## Ca2Pt4CuSn3 in P-4m2
r2SCAN meta-GGA results
D(E_F) with spin-orbit interaction: 0.49 per eV per atom

## NiMnTe2 in P21/c
r2SCAN+rVV10 results
D(E_F) with spin-orbit interaction: 0.42 per eV per atom

## CoPtO₂ in No. 166
r2SCAN meta-GGA results
D(E_F) with spin-orbit interaction: 0.10 per eV per atom
E_coh with spin-orbit coupling: 4.94 eV/atom

## WPt6Cu5 in Cmmm
r2SCAN meta-GGA results
D(E_F) with spin-orbit interaction: 0.47 per eV per atom
E_coh with spin-orbit coupling: 5.03 eV/atom

## Pd₇InTe₂ in No. 139
r2SCAN meta-GGA results
D(E_F) with spin-orbit interaction: 0.47 per eV per atom

## Pt12Si5 in P4/n
r2SCAN meta-GGA results
D(E_F) with spin-orbit interaction: 0.32 per eV per atom
E_coh with spin-orbit coupling: 5.57 eV/atom

## Sc6SiTe3Se2 in C2/m
r2SCAN meta-GGA results
D(E_F) with spin-orbit interaction: 0.52 per eV per atom

## Y₂Ir₁₂Si₇ in No. 147
r2SCAN meta-GGA results
D(E_F) with spin-orbit interaction: 0.24 per eV per atom
E_coh with spin-orbit coupling: 6.47 eV/atom

## BaAgGaSn₂ in No. 119
r2SCAN meta-GGA results
D(E_F) with spin-orbit interaction: 0.25 per eV per atom

## Nb3AuSn in P21/m
r2SCAN meta-GGA results
D(E_F) with spin-orbit interaction: 0.54 per eV per atom

## MgRhAuIn in No. 99
r2SCAN meta-GGA results
D(E_F) with spin-orbit interaction: 0.34 per eV per atom

## Y2Pd4Au3 in C2/m
r2SCAN meta-GGA results
D(E_F) with spin-orbit interaction: 0.35 per eV per atom

## Rb₆Au₃O in No. 148
r2SCAN meta-GGA results
D(E_F) with spin-orbit interaction: 0.38 per eV per atom

## Co5Ga3Sn2 in Cmcm
r2SCAN meta-GGA results
D(E_F) with spin-orbit interaction: 0.58 per eV per atom

## Pd₄PtCu in No. 10
r2SCAN meta-GGA results
D(E_F) with spin-orbit interaction: 1.31 per eV per atom

## HfTaCo₂ in No. 63
r2SCAN meta-GGA results
D(E_F) with spin-orbit interaction: 0.56 per eV per atom
E_coh with spin-orbit coupling: 5.99 eV/atom

## Zr5ZnSb9 in P4/n
r2SCAN meta-GGA results
D(E_F) with spin-orbit interaction: 0.30 per eV per atom

## BaAu₆Si₂ in No. 123
r2SCAN meta-GGA results
D(E_F) with spin-orbit interaction: 0.25 per eV per atom

## Ta3Si2 in P4/mbm
r2SCAN meta-GGA results
D(E_F) with spin-orbit interaction: 0.54 per eV per atom
E_coh with spin-orbit coupling: 6.98 eV/atom

## NbCoIrAl in No. 216
r2SCAN meta-GGA results
D(E_F) with spin-orbit interaction: 0.06 per eV per atom
E_coh with spin-orbit coupling: 5.91 eV/atom

## Ta₂Rh₆B in No. 225
r2SCAN meta-GGA results
D(E_F) with spin-orbit interaction: 0.54 per eV per atom
E_coh with spin-orbit coupling: 6.49 eV/atom

## MgPt3Sn5 in C2/c
r2SCAN meta-GGA results
D(E_F) with spin-orbit interaction: 0.30 per eV per atom

## YRhIrGe₂ in No. 119
r2SCAN meta-GGA results
D(E_F) with spin-orbit interaction: 0.38 per eV per atom

## Ta₃Nb₆Rh in No. 11
r2SCAN meta-GGA results
D(E_F) with spin-orbit interaction: 0.94 per eV per atom
E_coh with spin-orbit coupling: 6.72 eV/atom

## BaPd4SnAs2 in P4/mmm
r2SCAN meta-GGA results
D(E_F) with spin-orbit interaction: 0.48 per eV per atom

## Ba7SrPt3 in Cm
r2SCAN+rVV10 results
D(E_F) with spin-orbit interaction: 0.55 per eV per atom

## Zr₄Sb₃ in No. 220
r2SCAN meta-GGA results
D(E_F) with spin-orbit interaction: 0.74 per eV per atom

## La₂Cu₃AuSn₄ in No. 115
r2SCAN meta-GGA results
D(E_F) with spin-orbit interaction: 0.37 per eV per atom

## IrTeSe₂ in No. 1
r2SCAN meta-GGA results
D(E_F) with spin-orbit interaction: 0.04 per eV per atom

## YIr6Ge3Si in P-6m2
r2SCAN meta-GGA results
D(E_F) with spin-orbit interaction: 0.33 per eV per atom

## Rh₂Ir₉Pt in No. 123
r2SCAN meta-GGA results
D(E_F) with spin-orbit interaction: 1.06 per eV per atom
E_coh with spin-orbit coupling: 6.08 eV/atom

## SrMg₂PtZn in No. 107
r2SCAN meta-GGA results
D(E_F) with spin-orbit interaction: 0.44 per eV per atom